DFT results

Q: What does r2SCAN+SOC give for Al5Ga (P-6m2)?
A: The density of states within about 0.2 eV of the Fermi level is 0.348 states/eV per atom.

Q: What does HSE06 hybrid DFT give for Mo 3d5/2 core electrons in perovskite MoCaO3?
A: The binding energy from the valence band top is 227.33 eV.

Q: What does r2SCAN+rVV10 shifted to the HSE06 gap give for KLiThBr6 (P-31c)?
A: The refractive index at 589 nm (across c) is 1.80 and the refractive index at 589 nm (along c) is 1.78.

Q: What does r2SCAN+U give for UTl2NaCl6 (C2/m)?
A: The sizes of spin moments (with spin-orbit coupling, U) is 2.60 μB and the net spin moment (with spin-orbit coupling) is 2.90 μB per formula unit.

Q: What does r2SCAN meta-GGA give for Ni6Fe2V (C2/m)?
A: The theoretical band gap is 0.0 eV.

Task: estimate the r2SCAN with HSE06 band edges result for O(i) in W2CuBiO8 (P-1) (remark: further charges may be stable).
Answer: zero phonon line (electron capture at charge -1) 1.73 eV, relaxation energy (electron capture at charge -1) 0.45 eV, mean phonon energy (electron capture at charge -1) 54 meV, lower bound on the Huang Rhys factor (electron capture at charge -1) 8.3, classical barrier to nonradiative capture (electron capture at charge -1) 0.91 eV and emission peak if radiative (electron capture at charge -1) 1.28 eV

Task: estimate the HSE06, of the electrons alone, at long wavelengths result for CdTl2GeTe4 (I-42m).
Answer: birefringence 0.085 and refractive index 3.210

Task: estimate the HSE06 hybrid DFT result for Cu(i) in rhombohedral BTO (remark: further charges may be stable).
Answer: zero phonon line (hole capture at charge +1) 2.67 eV, relaxation energy (hole capture at charge +1) 1.41 eV, emission peak if radiative (hole capture at charge +1) 1.26 eV and emission width at 300 K (hole capture at charge +1) 0.75 eV

Task: estimate the r2SCAN+rVV10 result for U3LiRb3S8 (R-3m).
Answer: volume 29 Å³ per atom

Task: estimate the r2SCAN meta-GGA result for HgNa2Rb3F9 (P-3m1).
Answer: nearest neighbours (Hg–F) 2.10 Å, nearest neighbours (Na–F) 2.17 Å and nearest neighbours (Rb–F) 2.81 Å

Task: estimate the r2SCAN+rVV10 with HSE06 band edges result for the tetragonal CuGaTe2(110)/tetragonal Ba2OTe(001) heterojunction.
Answer: valence offset (film less substrate) 0.44 eV and conduction offset (film less substrate) -0.78 eV

Task: estimate the HSE06 hybrid DFT result for Al2AsP (I-42d).
Answer: theoretical band gap 2.1 eV

Q: What does r2SCAN meta-GGA give for AgCu2F6 (C2/m)?
A: The vibrational free energy (50 K) is 44 meV/atom, the vibrational free energy (100 K) is 41 meV/atom, the vibrational free energy (200 K) is 27 meV/atom, the vibrational free energy (298 K) is 3 meV/atom, the vibrational free energy (600 K) is -111 meV/atom and the vibrational free energy (1000 K) is -320 meV/atom.

Q: What does r2SCAN with spin–orbit coupling give for holes in γ-orthorhombic boron?
A: The Seebeck coefficient at 300 K (doping 1e+18 per cm³) is 564 μV/K, the Seebeck coefficient at 300 K (doping 1e+19 per cm³) is 367 μV/K, the Seebeck coefficient at 300 K (doping 1e+20 per cm³) is 180 μV/K and the Seebeck coefficient at 300 K (doping 1e+21 per cm³) is 58 μV/K.

Q: What does r2SCAN meta-GGA give for AlGa6Zn (C2/m)?
A: The formation energy is 0.1 eV per atom.

Task: estimate the r2SCAN+rVV10 result for BiLa6As2Se3 (C2/m).
Answer: band centre from the Fermi level (filled shells, Se 4p) -4.27 eV

Q: What does vdW-DF2 give for Ga2Ru (Fddd)?
A: The volume is 16 Å³ per atom.

Task: estimate the HSE06 hybrid DFT result for a (11-20) slab of AlAgZr (P-6m2) (4.5 Å film) (remark: doubtful: it includes the strain energy of another functional's geometry).
Answer: surface energy 1.6 J/m²

Q: What does r2SCAN meta-GGA give for Tl4In2Cr3HfTi2Se16 (C2) (remark: the magnetic order is undecided)?
A: The magnetic moment is 0.0 μB per atom.

Task: estimate the r2SCAN+D4 result for the (100) surface of In3Ga2AsSb4 (Imm2) (4.4 Å film).
Answer: surface electron affinity 3.9 eV

Q: What does r2SCAN+rVV10 give for ZnCuRh2Sr4 (P-6m2)?
A: The volume is 31 Å³ per atom.

Q: What does r2SCAN shifted to the HSE06 gap give for PdLaF7 (P2_1/c)?
A: The refractive index at long wavelengths is 1.67, the electronic permittivity is 2.78, the refractive index at 589 nm is 1.70, the birefringence at long wavelengths is 0.021, the birefringence at 589 nm is 0.023 and the Abbe number is 31.

Q: What does r2SCAN+rVV10 give for MoW3Se8 (P-6m2)?
A: The energy above hull is 1 meV/atom, the cohesive energy is 5.05 eV/atom, the density is 8.57 g/cm³ and the formation energy with spin-orbit coupling is -0.630 eV/atom.

Task: estimate the r2SCAN meta-GGA result for RuCr2C (R3m).
Answer: permittivity at 633 nm (ε1) -5.4 and permittivity at 633 nm (ε2) 47